| crystal | symmetry | system | functional | remark | result |
|---|---|---|---|---|---|
| Ba4ZrTi3O12 | I4mm | - | r2SCAN meta-GGA | - | spontaneous polarization 24.5 μC/cm²; switching energy barrier ΔE (upper limit) 5.9 meV per atom; upper limit on the depth of the polar energy well 5.9 meV per atom; upper limit on the intrinsic ferroelectric switching field E_sw 4.4 MV/cm; total-energy difference E(nonpolar reference) − E(polar) 5.9 meV per atom |
| orpiment (As2S3) | - | point defect S_{i}, in the growth that favours it most | r²SCAN+rVV10 with HSE06 band edges | - | E_form (E_F at midgap) 1.04 eV |
| Ga2Al2P3Sb | Cmm2 | - | HSE06 hybrid DFT | - | formation energy from the elements -0.47 eV per atom |
| a-Fe70Co17Hf5B8 (at.%) | - | - | r2SCAN meta-GGA | a learned potential made the glass | material density 8.307 g/cm3; mean coordination number (MCN) 12.5; average bond length 2.565 angstrom; formation energy 0.044 eV per atom |
| Zr6FeCo5 | Cmmm | - | r2SCAN meta-GGA | - | formation energy from the elements -0.30 eV per atom |
| KCoO2 | P63/mmc | - | DFT (PBEsol) | - | CBM effective mass 1.42 mₑ |
| Pd2GaAlOs4As4Te6 | P-1 | (100) slab, slab: large | the study of adsorption in HSE06+D4 (starting from r²SCAN+rVV10's structures) | - | E_ads of CO (HSE06+D4) -0.73 eV |
| SrPtZnGa2 | I-4m2 | - | r2SCAN meta-GGA | - | D_calc 8.09 g/cm3 |
| Li2Zn3GeP4 | I-42m | - | r2SCAN meta-GGA | - | D_calc 3.89 g/cm3; E_hull (compound itself excluded from the hull) 44 meV per atom; E_coh 2.97 eV per atom |
| Nd(SeO3)Cl | Pnma | - | HSE06 hybrid DFT | 4f levels left out | calculated direct band gap 5.71 eV |
| AuCu3/H-terminated diamond(110) | - | - | r²SCAN with HSE06 band edges | this method failed its lab check | E_c − E_F at the interface 4.89 eV; E_F − E_v at the interface 0.40 eV |
| Rb3Mn2I2Cl5 | I4/mmm | - | r²SCAN+U+rVV10 | - | main component V_zz of the EFG tensor at Mn -0.72 ×10²¹ V/m²; η_Q(Mn) 0.00; Mn quadrupolar coupling constant C_Q (absolute value) 5.75 MHz; highest NQR transition frequency for Mn 1.73 MHz; main component V_zz of the EFG tensor at I 18.7 ×10²¹ V/m²; η_Q(I) 0.00 |
| W2CoNiP4 | P-3m1 | - | r2SCAN meta-GGA | - | elastic constant C11 361 GPa; elastic constant C12 138 GPa; elastic constant C13 138 GPa; elastic constant C33 410 GPa; elastic constant C44 163 GPa; elastic constant C14 -1.4 GPa |
| BiZnVO5 | P21/c | - | r2SCAN meta-GGA | - | nearest-neighbour bond length d(V–O) 1.69 angstrom; nearest-neighbour bond length d(Zn–O) 1.99 angstrom; nearest-neighbour bond length d(Bi–O) 2.15 angstrom |
| Na2ZnSi2O6 | Fdd2 | at 600 K | r2SCAN meta-GGA | - | median heat-carrier MFP 7.9 nm; median velocity of the phonons responsible for heat conduction 3.0 km s⁻¹; median heat-carrier lifetime 2.3 ps |
| Ba2BeP2 | Ibam | - | r²SCAN+rVV10 | - | barium 5p occupation number per atom 5.9; centre of gravity of the occupied Ba 5p states with respect to the top of the valence band -13.31 eV; phosphorus 3p occupation number per atom 4.5; centre of gravity of the occupied P 3p states with respect to the top of the valence band -1.77 eV |